First-principles data

With r2SCAN+D3(BJ), we obtain for ZrPtS4 (P2/m) a unit-cell volume (Z = 1) of 123.4 Å³.